Task: estimate the r²SCAN result for As2SO6 in C2/c (remark: doubtful: two programs disagree under PBEsol).
Answer: b 4.789 Å and lattice constant c 9.049 Å

Task: estimate the r²SCAN result for Ti2Pd3Cu3 in #155.
Answer: ρλ product along the least favorable axis 16.6 ×10⁻¹⁶ Ω m²

Q: What does r2SCAN+rVV10 with HSE06 band edges give for a Cd monovacancy in ordered Hg0.5Cd0.5Te in #156 (optimal growth conditions for forming the defect) (remark: further charges may be stable)?
A: The defect formation energy at mid-gap is 1.20 eV.

Task: estimate the PBEsol result for ScN in #194 (with the lattice vectors of YN).
Answer: lowest optical-branch frequency at the BZ center (negative for an imaginary mode) -197.7 cm^-1

Task: estimate the r2SCAN+rVV10 shifted to the HSE06 gap result for PbSnI4 in #12.
Answer: refractive index at 589 nm normal to the bc plane 2.74, refractive index nc at 589 nm 2.82 and refractive index along the b axis at 589 nm 2.82

Task: estimate the r²SCAN result for HfNb6Mo2 in #12.
Answer: L* 80, CIE 1976 a* coordinate 1, b* 0.00 and colour coordinate C* (CIELAB) 1

Task: estimate the HSE06+D3(BJ) result for In5SbS9 in #157.
Answer: calculated band gap Eg 1.42 eV

Q: What does a dielectric-dependent hybrid+SOC give for the Sr0.5Ca0.5Zr0.5Ti0.5O3/KTaxNb1−xO3 (x = 0.75) interface, (001) orientation, at the in-plane lattice constant of SrTiO3?
A: The valence band offset of the first layer with respect to the second layer is -0.0340 eV, the calculated Eg(first layer) is 4.66 eV and the calculated Eg(second layer) is 3.55 eV.